Simulation summary

DFT-r2SCAN predicts that Sr2Sb2O7 (space group Imma) (at 300 K) has a cubic forces at classical thermal displacements percent of harmonic of 14, a four phonon percent of heat carrying phonons scattering of 15 and a tunnelling percent of conductivity of 12.
HSE06+D3 gives Mg₂Al₂Se₃Te₂ (space group #164) a volume of 25.9 Å³/atom.
r2SCAN+U predicts that FrFe(SeO₄)₂ (space group #148) has a nearest neighbours (Se–O) of 1.62 Å, a nearest neighbours (Fe–O) of 2.01 Å and a nearest neighbours (Fr–O) of 3.20 Å.
HSE06 + spin-orbit coupling gives HgCdTe₂ (space group #122) a undoped Seebeck coefficient (a, 300 K) of -630 μV/K, a undoped Seebeck coefficient (a, 600 K) of -306 μV/K, a undoped Seebeck coefficient (a, 900 K) of -200 μV/K, a undoped Seebeck coefficient (c, 300 K) of -629 μV/K, a undoped Seebeck coefficient (c, 600 K) of -305 μV/K and a undoped Seebeck coefficient (c, 900 K) of -199 μV/K.